r2SCAN run on rhombohedral Y2GeSe (space group R-3m, rhombohedral) finished: volume = 25.1 Å³ per atom